[a learned potential] amorphous Si0.8Mg0.2O0.96N0.56: density = 2.676 g/cm³, number density = 80.374 atoms/nm³, mean coordination of the cations = 4.139
[r²SCAN] Sr3AgO4 in Pm-3m: density = 5.62 g/cm³, energy above competing phases = 84 meV/atom, cohesive energy = 4.68 eV/atom, states at Fermi level = 0.21 per eV per atom
[r2SCAN+rVV10] Cs2LiAs7 in R3m: density = 4.28 g/cm³, energy above competing phases = 64 meV/atom, cohesive energy = 2.85 eV/atom
[r2SCAN+rVV10] amorphous SnO2-Ga2O3 (molar ratio 88.9:11.1) (remark: a learned potential made the glass): density = 6.39 g/cm³
[r²SCAN] WPtBe4 in F-43m: density = 11.18 g/cm³, cohesive energy = 4.97 eV/atom, states at Fermi level = 0.603 per eV per atom
[r²SCAN] Ba3P2O6 in R-3m, no spin: density = 5.01 g/cm³, cohesive energy = 5.52 eV/atom
[a learned potential] amorphous Si66Y34 oxide: density = 3.258 g/cm³, number density = 71.146 atoms/nm³, mean coordination of the cations = 4.837
[B3LYP] Ba7PdW8O32 in P1: density = 6.03 g/cm³, energy above competing phases = 31 meV/atom
[r²SCAN] Sc2IrIn8 in P4/mmm: density = 8.15 g/cm³, energy above competing phases = -1 meV/atom, cohesive energy = 3.52 eV/atom, states at Fermi level = 0.37 per eV per atom
[r²SCAN] hexagonal La2O3 in P-3m1: density = 6.58 g/cm³, energy above competing phases = -446 meV/atom, cohesive energy = 6.96 eV/atom; vs expt.: density 6.51 g/cm³ (hexagonal, X-ray), cohesive energy 7.052 eV per atom (heats of formation)
[r²SCAN] AuAs2 in Pbcn: density = 8.44 g/cm³, energy above competing phases = 12 meV/atom, cohesive energy = 3.08 eV/atom
[r²SCAN] Ta7Cr in C2/m: density = 15.83 g/cm³, mean distance to the nearest neighbour = 2.740 Å, lattice constant a = 9.768 Å, lattice constant b = 4.601 Å, lattice constant c = 6.540 Å, β of the conventional cell = 109.7 °
[r²SCAN] Ti3Pt3SnSi2 in Imm2: density = 9.373 g/cm³, mean distance to the nearest neighbour = 2.514 Å, lattice constant a = 4.219 Å, lattice constant b = 12.67 Å, lattice constant c = 5.990 Å, mean distance from the Sn site to its 10 nearest neighbours = 2.875 Å
[r2SCAN+U] Y2MnCrO6 in P21/c (remark: elastically unstable): density = 5.69 g/cm³
[r²SCAN] Mn2TiAl in Fm-3m: density = 5.72 g/cm³
[r2SCAN+rVV10] amorphous Si95Y5 oxynitride with 70% N (remark: a learned potential made the glass): density = 3.062 g/cm³, Young's modulus = 197.299 GPa, mean coordination of the cations = 4.141, mean bond length = 1.767 Å, formation energy = -1.605 eV/atom
[r²SCAN] In(NO2)3 in R-3: density = 2.98 g/cm³, energy above competing phases = 180 meV/atom, cohesive energy = 3.76 eV/atom
[r2SCAN+rVV10] MoTa2SnSe8 in P2/m: density = 7.252 g/cm³, mean distance to the nearest neighbour = 2.568 Å, lattice constant a = 8.644 Å, lattice constant b = 3.560 Å, lattice constant c = 8.995 Å, β of the conventional cell = 91.49 °
[r²SCAN] 4H-BaMnO3: density = 6.30 g/cm³, energy above competing phases = 13 meV/atom, cohesive energy = 5.35 eV/atom; vs expt.: BaMnO3 (β, hexagonal, P63/mmc): density 6.11 g/cm³ (X-ray density)
[r²SCAN] W4CrFePtCu in I4/mmm: density = 16.02 g/cm³, energy above competing phases = 218 meV/atom, cohesive energy = 6.10 eV/atom, states at Fermi level = 0.46 per eV per atom
[r²SCAN] CuScSnSeS2 in Cmcm: density = 4.97 g/cm³
[GGA-PBEsol] LiCa2NiN2 in P42/mnm: density = 3.25 g/cm³, energy above competing phases = 41 meV/atom, states at Fermi level = 0.70 per eV per atom
[r²SCAN] NdMoBO6 in P21/c: density = 5.13 g/cm³, energy above competing phases = 14 meV/atom
[r²SCAN] TiNb13ReB30 in P-6m2: density = 7.13 g/cm³, energy above competing phases = 48 meV/atom, cohesive energy = 6.97 eV/atom, states at Fermi level = 0.34 per eV per atom
[r²SCAN] La4ScAg5 in P4/mmm: density = 7.27 g/cm³
[r²SCAN] HfCo4Al in F-43m: density = 9.54 g/cm³, energy above competing phases = 93 meV/atom, cohesive energy = 5.09 eV/atom, states at Fermi level = 1.06 per eV per atom
[r²SCAN] YAu2 in I4/mmm: density = 12.81 g/cm³, energy above competing phases = -68 meV/atom, cohesive energy = 4.57 eV/atom, states at Fermi level = 0.35 per eV per atom
[r²SCAN] Au7Pt2 in P-31m: density = 19.25 g/cm³, mean distance to the nearest neighbour = 2.871 Å, lattice constant a = 4.989 Å, lattice constant c = 7.076 Å, mean distance from the Pt site to its 12 nearest neighbours = 2.875 Å
[r²SCAN] V4InSiC2 in P-6m2: density = 6.298 g/cm³, mean distance to the nearest neighbour = 2.197 Å, lattice constant a = 2.983 Å, lattice constant c = 12.68 Å, mean distance from the Si site to its 12 nearest neighbours = 2.758 Å
[r2SCAN+rVV10] amorphous Ta2O5–MgO–Al2O3–SiO2 (43.9 mol% Ta2O5, 36.4 mol% MgO, 7.6 mol% Al2O3, 12.1 mol% SiO2) (remark: a learned potential made the glass): density = 6.245 g/cm³, Young's modulus = 96.347 GPa, mean coordination of the cations = 5.310, mean bond length = 1.951 Å, formation energy = -3.040 eV/atom
[r²SCAN] ScZrP2 in P4/mmm: density = 4.43 g/cm³, energy above competing phases = 7 meV/atom, cohesive energy = 5.75 eV/atom, states at Fermi level = 0.33 per eV per atom
[r²SCAN] RbAcTa2O7 in P4/mmm: density = 7.58 g/cm³, energy above competing phases = 6 meV/atom, cohesive energy = 6.86 eV/atom